First-principles data

When CaGeF₆ (R3̄) is calculated with a model fitted to full electron-phonon transport (PBEsol, on bands fitted to HSE06's, with spin-orbit coupling), the best power factor with holes, as a mean over directions, by a model fitted to full matrix elements is 0.5 μW/(cm K²).
We ran a model fitted to full electron-phonon transport (PBEsol, on bands fitted to HSE06's, with spin-orbit coupling) on zinc-blende gallium(III) nitride (F4̄3m) and found that its best power factor with holes, as a mean over directions, by a model fitted to full matrix elements is 58 μW/(cm K²).
We ran a model fitted to full electron-phonon transport (PBEsol, on bands fitted to HSE06's, with spin-orbit coupling) on rock-salt magnesium sulphide (carriers: holes) and found that its best power factor with holes, as a mean over directions, by a model fitted to full matrix elements is 7.3 μW/(cm K²).